formula; symmetry; case; functional; remark; result
Cu3S8Ta2Tl3; C2; S interstitial; r²SCAN+rVV10 with HSE06 band edges; further charges may be stable; "charge-state transition level (2+/0) referenced to the VBM 0.03 eV; charge-state transition level (2+/0) under the CBM 2.59 eV; charge-state transition level (0/2-) referenced to the VBM 2.19 eV; charge-state transition level (0/2-) under the CBM 0.43 eV"
Al7BN8; Cm; N on the B site; DFT-HSE06; -; "charge-state transition level (1-/2-) referenced to the VBM 3.53 eV; charge-state transition level (1-/2-) under the CBM 1.52 eV"
a-Y40O60; -; La-for-Y substitution, mean over sites; DFT-HSE06; "this method failed its lab check; a learned potential made the glass; the carrier often lies away from the defect"; "charge-state transition level (1+/0) referenced to the VBM 0.82 eV; charge-state transition level (1+/0) under the CBM 4.38 eV; charge-state transition level (0/1-) referenced to the VBM 4.74 eV; charge-state transition level (0/1-) under the CBM 0.46 eV"
C8H4F3N; P2_1/c; O-for-F substitution, site 4e at 0.44 0.51 0.36; DFT-HSE06; -; "charge-state transition level (1+/0) referenced to the VBM 0.31 eV; charge-state transition level (1+/0) under the CBM 4.46 eV; charge-state transition level (0/1-) referenced to the VBM 1.95 eV; charge-state transition level (0/1-) under the CBM 2.82 eV"
β-lead tellurite; -; O interstitial; DFT-HSE06; -; "charge-state transition level (2+/0) referenced to the VBM 0.66 eV; charge-state transition level (2+/0) under the CBM 3.17 eV; charge-state transition level (0/2-) referenced to the VBM 2.35 eV; charge-state transition level (0/2-) under the CBM 1.47 eV"
Be2MgTe3; Cc; Te-site vacancy, site 4a at 0.36 0.23 0.63; DFT-HSE06; further charges may be stable; "charge-state transition level (2+/0) referenced to the VBM 1.40 eV; charge-state transition level (2+/0) under the CBM 1.36 eV; charge-state transition level (0/2-) referenced to the VBM 2.43 eV; charge-state transition level (0/2-) under the CBM 0.33 eV"
tetragonal cadmium diphosphide; -; P-site vacancy, site 8b at 0.02 0.02 0.63; DFT-HSE06; further charges may be stable; "charge-state transition level (1+/0) referenced to the VBM 0.90 eV; charge-state transition level (1+/0) under the CBM 1.24 eV; charge-state transition level (0/1-) referenced to the VBM 1.09 eV; charge-state transition level (0/1-) under the CBM 1.05 eV"
zinc-blende cadmium telluride; -; Te-site vacancy; DFT-r2SCAN; -; charge-state transition level (2+/0) referenced to the VBM 0.78 eV